Calculated properties

| formula | space group | case | functional | result |
|---|---|---|---|---|
| Al6Si5 | R-3c | at 20 GPa | HSE06 | calculated bandgap 0.7 eV |
| ZnAlON | No. 26 | N<sub>O</sub> center | DD-RSH-CAM | ε(0/-1) − E<sub>v</sub> 1.58 eV; E<sub>c</sub> − ε(0/-1) 2.88 eV |
| triclinic GaRbSi3O8 | No. 2 | - | r2SCAN | stiffness matrix element C<sub>45</sub> 7.4 GPa; stiffness matrix element C<sub>46</sub> -0.8 GPa; stiffness matrix element C<sub>56</sub> -1.9 GPa |
| Mg3Au2Zn7 | R-3m | - | r2SCAN | formation enthalpy -0.2 eV/atom |